Computed values

compound & space group & case & functional & remark & result \\
\hline
RbNa$_{3}$Ag$_{2}$Bi$_{2}$ & No. 6 & - & HSE06 & - & computed smallest valence-to-conduction band separation at the same k-point 0.86 eV; computed E$_{g}$ (with SOC) 0.39 eV; computed minimum direct band gap with spin-orbit coupling 0.39 eV \\
PtBiS & P213 & - & HSE06 & - & atomic volume 21 Å^3/atom \\
ScCoC2 & Amm2 & - & r2SCAN & - & average DOS within approximately ±0.4 eV of the Fermi level 0.402 states/eV per atom; Voigt–Reuss–Hill shear modulus 104.1 GPa; modulus of elasticity (Hill average) 264.7 GPa; ν (Hill average) 0.272; longitudinal wave velocity of the polycrystalline aggregate 8.078 km s⁻¹; speed of sound (shear waves, polycrystal) 4.519 km s⁻¹ \\
a-(SiO$_{2}$)$_{0.94}$(CaO)$_{0.06}$ & - & - & r2SCAN+rVV10 & a learned potential made the glass; this method failed its lab check; its conductivities tend to be low & Allen–Feldman κ at 100 K 0.462 W/m-K; Allen–Feldman κ at 150 K 0.643 W/m-K; Allen–Feldman κ at 200 K 0.770 W/m-K; Allen–Feldman κ at 250 K 0.862 W/m-K; Allen–Feldman κ at 400 K 1.03 W/m-K; Allen–Feldman κ at 500 K 1.09 W/m-K \\
BeInAlSe4 & I-4 & - & mBJ & - & harmonic average of the effective mass of holes over crystal directions 0.599 m₀ \\
LaYIrGe2 & C2/m & - & r2SCAN & metallic, and in good metals electrons carry most of the heat & B/G ratio 2.12; longitudinal sound velocity 4.22 km s⁻¹; transverse sound velocity 2.27 km s⁻¹; Debye sound velocity v$_{D}$ 2.54 km s⁻¹; Debye temperature θ$_{D}$ 265 K; κ$_{min}$ 0.60 W/m-K \\
MgInGaTe$_{4}$ & No. 82 & at 600 K & r2SCAN+rVV10 & - & phononic part of the thermal conductivity for heat flow along the crystallographic a axis 1.6 W/m-K; lattice thermal conductivity along [010] 1.6 W/m-K; lattice thermal conductivity κ$_{l}$ in the c direction 1.6 W/m-K \\
cubic magnesium germanide & - & Ge vacancy (VGe) & DD-RSH-CAM & further charges may be stable & ε(2+/+) − E$_{v}$ 0.45 eV; E$_{c}$ − ε(2+/+) 0.04 eV; ε(+/0) − E$_{v}$ 0.49 eV; donor ionization energy (+/0) 0.00 eV \\
YZnPO & No. 166 & Li at the Zn position (LiZn) & DD-RSH-CAM & - & acceptor ionization energy (0/-) 0.02 eV; E$_{c}$ − ε(0/-) 2.26 eV \\
YbOsF$_{6}$ & No. 225 & 189Os Mössbauer resonance & r2SCAN & - & Os Mössbauer isomer shift with respect to the ¹⁸⁹Ir source 2.55 mm/s \\
SnO (001) with a NiSi$_{3}$P$_{4}$ (100) overlayer & - & - & r2SCAN+rVV10 & - & interfacial work of separation 0.57 J m-2; shortest interatomic distance across the interface 2.58 Å; interface dipole 0.86 eV \\
gadolinium dioxymonocyanamide & No. 164 & - & r2SCAN & - & m* of holes parallel to the (001) plane 3.0 m₀; c-axis hole effective mass 3.5 m₀ \\